Simulation summary

hashemite (barium chromate) by r²SCAN+U → density 4.55 g/cm³, energy above competing phases -171 meV/atom [experiment: density 4490 kg/m³ (293 K)]
BaCd$_2$Sb$_2$ (P$\bar{3}$m1) by r2SCAN → density 6.14 g/cm³, energy above competing phases -64 meV/atom, cohesive energy 2.55 eV/atom
CoTeO3 (Pnma) by r²SCAN+U+rVV10 → density 6.51 g/cm³, energy above competing phases 12 meV/atom
Ca2NiRhO6 (P21/c) by r2SCAN → density 5.25 g/cm³, energy above competing phases 46 meV/atom, cohesive energy 5.00 eV/atom, states at Fermi level 0.25 per eV per atom
ScCrTcRu (F$\bar{4}$3m), treated as non-magnetic by r2SCAN → density 8.59 g/cm³, cohesive energy 5.07 eV/atom, states at Fermi level 0.458 per eV per atom
Cs$_3$RhH$_4$ (I4/mmm) by r2SCAN → density 4.84 g/cm³, energy above competing phases 30 meV/atom, cohesive energy 2.40 eV/atom
V3ReB4 (Cm) by PBE → density 8.53 g/cm³, cohesive energy 6.87 eV/atom, states at Fermi level 0.50 per eV per atom
Ga$_2$PSe (P$\bar{3}$m1) by rev-vdW-DF2 → density 4.50 g/cm³, energy above competing phases 27 meV/atom
Sr$_2$O(CO$_3$) (Amm2) by LDA → density 4.21 g/cm³
VReCl$_6$ (Fm$\bar{3}$m) by r²SCAN+rVV10 → density 3.39 g/cm³, energy above competing phases 298 meV/atom, cohesive energy 3.60 eV/atom
coesite (silica) (C2/c) by r2SCAN → density 2.90 g/cm³, energy above competing phases 14 meV/atom, cohesive energy 6.46 eV/atom [experiment: density 2270 kg/m³ (α tridymite), cohesive energy 6.3685 eV per atom (coesite, 0 K)]
IrPSe (Pca21) by PBE → density 9.96 g/cm³, energy above competing phases -113 meV/atom, cohesive energy 5.13 eV/atom [experiment: IrPSe (pyrite type, P213): density 10.3 g/cm³ (298 K, ordered, X-ray density)]
TaSBr (R3m) by optB86b-vdW → density 7.36 g/cm³, energy above competing phases 30 meV/atom
orthorhombic BiNiO3 (Pnma) by r²SCAN+U → density 9.09 g/cm³, energy above competing phases 53 meV/atom, states at Fermi level 0.42 per eV per atom
double perovskite Ba$_2$ScTaO$_6$ by r2SCAN → density 7.09 g/cm³, energy above competing phases -103 meV/atom, cohesive energy 6.81 eV/atom
ZnPtO3 (R-3) by r²SCAN+rVV10 → density 9.55 g/cm³, cohesive energy 4.32 eV/atom